r2SCAN predicts that Ca3AsN in Pnma, no. 62 (at T = 600 K) has a lattice thermal conductivity (kL) of 1.4 W/m·K, a lattice contribution to thermal conductivity in the isotopically pure limit of 1.4 W/m·K, a phonon thermal conductivity for a grain size of 100 nm of 1.3 W/m·K, a lattice thermal diffusivity αL of 0.72 mm²/s, an isochoric volumetric heat capacity of 1.89 MJ/(m³ K) and an anharmonic phonon linewidth as a percentage of phonon frequency (weighted by heat capacity) of 6.6.
r2SCAN predicts that WFe4Pd in F-43m, no. 216 has a 11 component of the elastic stiffness tensor in Voigt notation of 276 GPa, a 12 component of the elastic stiffness tensor in Voigt notation of 141 GPa and a 44 component of the elastic stiffness tensor in Voigt notation of 127 GPa.